* Zn2MgSe3 in Cc, at 300 K: r2SCAN meta-GGA upper cut-off frequency enclosing 50% of the integrated spectral thermal conductivity κ(ω) for 100 nm grains 55 1/cm, upper cut-off frequency enclosing 90% of the integrated spectral thermal conductivity κ(ω) for 100 nm grains 112 1/cm
* BiCu2Y2 in P4/mbm: r2SCAN meta-GGA shear modulus 39.3 GPa, modulus of elasticity 100 GPa, Poisson ratio (ν) 0.28, density ρ 7.77 g/cm³, bulk modulus 75.6 GPa, elastic anisotropy (universal index) 0.00
* ordered Sr0.5Ca0.5Ag2 in Imm2: r2SCAN meta-GGA mean Bader atomic volume of strontium 19.9 Å^3, mean Bader atomic volume of calcium 15.7 Å^3, mean Bader atomic volume of silver 27.6 Å^3
* Rb2B4O5(OH)4·H2O in P-1: r2SCAN meta-GGA electron effective mass at 23° from the b axis 0.55 m₀, electron m* at 12° relative to the a axis 0.59 m₀, effective mass of electrons at an angle of 14° to the normal of the ab plane 0.64 m₀
* wurtzite GaN in P63mc, Be on Ga's site next to Li on Ga's site: r2SCAN meta-GGA transition level ε(2-/3-) measured from the VBM 1.53 eV
* Pt2TlS3 in R-3m: HSE06 hybrid DFT theoretical band gap 1.53 eV
* Ga4RhBa in Pmma: r2SCAN meta-GGA Vzz at the Ba nucleus -6.40 ×10²¹ V/m², Ba quadrupolar asymmetry parameter ηQ 0.50, Ba quadrupolar coupling constant CQ (absolute value) 36.5 MHz, highest Ba NQR frequency 19.0 MHz, Vzz at the Rh nucleus 1.55 ×10²¹ V/m², Rh quadrupolar asymmetry parameter ηQ 0.60
* Mg2CaN2 in P-3m1, substitutional S on the N site (SN), in the growth that favours it most: r2SCAN with HSE06 band edges (remark: further charges may be stable) E_form at the VBM (q = +1) -0.05 eV, E_form at the VBM (q = 0) 3.19 eV
* VCdO3 in Imma: r2SCAN+U formation energy from the elements -2.01 eV/atom
* Pt5IrWMo in Amm2, 1 + 1 superlattice: PET-OMat-S (machine-learned potential) mean atomic volume 15.4 Å^3/atom
* Li4P2S6 in P-3m1, substitutional As on the S site (AsS), site 6i at 0.23 0.77 0.24, in the growth that favours it most: r2SCAN with HSE06 band edges defect formation energy E^f for a mid-gap Fermi level 1.61 eV
* KLi2CeCl6 in R3: r2SCAN+U formation energy from the elements -2.32 eV/atom
* CdKPO4 in I-4: MACE-MPA-0+D3(BJ) (machine-learned potential) wavenumber of the lowest-lying optical phonon at the Brillouin zone centre (negative if imaginary) 43.67 1/cm
* Pt4Mg7La3 in C2/m: r2SCAN meta-GGA mean atomic volume 22.3 Å^3/atom
* PuIn2AcTe4 in P2/m: r2SCAN+rVV10 shifted to the HSE06 gap theoretical E_onset − Eg 0.36 eV, photon energy at which the direct absorption coefficient reaches 10 μm⁻¹ 1.56 eV, direct optical absorption coefficient α at λ = 589 nm 5.2 per μm, ideal PCE at 0.5 μm absorber thickness (direct transitions only) 21.3 %
* TaIr in Pmma, Nb substituting for Ta (site 2 of 2), 8.33% Nb: DFT (PBEsol) density of states within about 0.4 eV of the Fermi energy 0.766 states/eV per atom
* SnIn2MgAs4 in I-42m: HSE06+SOC intrinsic Seebeck coefficient along the a axis at 600 K -540 uV/K, intrinsic Seebeck coefficient along the a axis at 900 K -347 uV/K, Seebeck coefficient along c at zero doping and T = 600 K -522 uV/K, Seebeck coefficient along c at zero doping and T = 900 K -332 uV/K
* Tl2(IO3)3 in P-1, Cl on O's site, site 2i at 0.41 0.2 0.41, in equilibrium with the phases into which the crystal would decompose: r2SCAN with HSE06 band edges E_form at the VBM (q = +1) 0.38 eV, E_form at the VBM (q = -1) 4.39 eV
* Ge/Al0.6Ta0.4O1.9 interface: r2SCAN with hybrid band edges (remark: a learned potential made the glass; this method failed its lab check) conduction band offset (Al0.6Ta0.4O1.9 relative to Ge) 2.31 eV, valence band offset (hole barrier) 3.56 eV
* Al2PtFe4 in R-3m, at 2 GPa: DFT (PBEsol) mean atomic volume 12.1 Å^3/atom
* ZnCuPtMg in I-4m2: r2SCAN meta-GGA σ_abs/V for a small spherical nanoparticle in water at λ = 400–700 nm 25 μm²/μm³, σ_abs/V for a small spherical nanoparticle in water at λ = 700–1350 nm 2.7 μm²/μm³
* Co5RhIr4 in P-1: r2SCAN meta-GGA theoretical band gap 0.00 eV
* (110) FeK3O3 surface in C2/m, O termination above K, from the bulk band edges: HSE06 hybrid DFT surface ionisation energy 3.86 eV
* GaAu4Ag3 in I4/mmm: r2SCAN meta-GGA real relative permittivity (n² − k²) at 633 nm -15, imaginary part of the dielectric function at 633 nm 7.0